We ran r2SCAN on Si₂VW in Pmma (remark: the magnetic order is undecided) and found that its total spin moment is 0.37 μB/formula unit. We ran r2SCAN on Ba2TeSe5 in Cmm2 and found that its total spin moment per formula unit is 0.00 μB. We ran AM05 on AlMnSi in P4₂/mmc (remark: another spin order may be lower) and found that its magnetic moment is 0.92 μB/formula unit. We ran r2SCAN+U on CaLa₃Mn₂NbO₁₂Ti in P2₁ and found that its magnetic moment is 0.00 μB per formula unit.